First-principles data

Pd6TiSc5 (Immm) | r2SCAN | unscreened free-electron (Drude) plasma energy 5.00 eV | lowest of the three principal unscreened plasma energies 4.44 eV | first (lowest) plasmon energy 10.79 eV | Q_LSP (−ε′/ε″) at 633 nm 0.86 | solar absorptance αs (opaque) 40 % | daylight transmittance of a 10 nm film 59 %
CaMgSn5 (Cmmm) | r2SCAN | unscreened free-electron (Drude) plasma energy 5.90 eV | lowest of the three principal unscreened plasma energies 4.77 eV | first (lowest) plasmon energy 12.97 eV | Q_LSP (−ε′/ε″) at 633 nm 0.88 | solar absorptance αs (opaque) 23 % | daylight transmittance of a 10 nm film 16 %
Sc4RuCu2 (R-3m) | r2SCAN | unscreened free-electron (Drude) plasma energy 3.48 eV | first (lowest) plasmon energy 12.93 eV | solar absorptance αs (opaque) 46 % | daylight transmittance of a 10 nm film 31 % | energy width ΔE of the hyperbolic window 0.00 eV | average interband dielectric loss factor ε″ over the 800–2500 nm band 34
Bi3Ag (Imm2) | r2SCAN+rVV10 | unscreened free-electron (Drude) plasma energy 6.07 eV | lowest of the three principal unscreened plasma energies 4.92 eV | first (lowest) plasmon energy 12.11 eV | Q_LSP (−ε′/ε″) at 633 nm 0.61 | solar absorptance αs (opaque) 28 % | daylight transmittance of a 10 nm film 17 %